Mg5Ag9 intermetallic in P4/mmm, #123 by r²SCAN -> unit cell volume (14 atoms) 248.1 Å³, volume per atom 17.72 Å³
MgZr3N in Pm-3m by vdW-DF -> unit cell volume (5 atoms) 95.67 Å³, volume per atom 19.13 Å³
Y2GeSe in R-3m, #166 by PET-OMAD-S (machine-learned potential) -> unit cell volume (hexagonal axes) 289.0 Å³, number of atoms in the cell 12
cadmium diphosphide in Cmc21, #36 by r2SCAN+rVV10 -> unit cell volume 526.3 Å³, number of formula units Z 8
lanthanum beryllium silicide La2Be3Si in P6/mmm, #191 by r²SCAN -> unit cell volume 243.8 Å³, number of atoms in the cell 12, volume per atom 20.32 Å³
hafnium orthosilicate in Cmmm, #65 by SCAN -> unit cell volume (Z = 2) 120.1 Å³
LiCuS in Cmcm by r²SCAN -> unit cell volume 175.8 Å³, number of formula units Z 4
tetragonal perovskite NbSrO3 in I4/mcm, #140 by r²SCAN -> unit cell volume 262.0 Å³, number of formula units Z 4
ordered InSe0.5S0.5 in P3m1, #156 by r2SCAN+rVV10 -> unit cell volume 128.7 Å³, number of atoms in the cell 4
Ti2V3Al2 in C2/m by r²SCAN -> unit cell volume 215.7 Å³, number of atoms in the cell 14, volume per atom 15.41 Å³
LaIr2In7 intermetallic in I4/mmm, #139 by r²SCAN -> unit cell volume 470.2 Å³, number of atoms in the cell 20
CdZnS2 in R3m by GGA-PBEsol -> unit cell volume (hexagonal axes) 263.1 Å³, number of formula units Z 3, volume per atom 21.92 Å³